Calculations on Y5SbS4 (Immm) with r²SCAN yield a PDOS(EF) of yttrium 4d orbitals per eV per atom of Y of 0.71, a PDOS(EF) of antimony 5s orbitals per eV per atom of Sb of 0.007, a PDOS(EF) of antimony 5p orbitals per eV per atom of Sb of 0.12 and a PDOS(EF) of sulfur 3p orbitals per eV per atom of S of 0.073.

With r2SCAN+rVV10, we obtain for Bi5La4Sr (No. 71) an absorptive part of the interband relative permittivity at 0.5 eV of 18, an absorptive part of the interband relative permittivity at 0.75 eV of 13, an absorptive part of the interband relative permittivity at 1 eV of 12, an absorptive part of the interband relative permittivity at 1.25 eV of 10, an absorptive part of the interband relative permittivity at 1.5 eV of 9.3 and an absorptive part of the interband relative permittivity at 2 eV of 7.8.

With r2SCAN+rVV10, we obtain for LaNi12B6 (Cmc21) a ΔHf of -0.41 eV atom⁻¹.

With r²SCAN, we obtain for Au2MnSn3 (No. 20) a ΔHf of -0.09 eV atom⁻¹.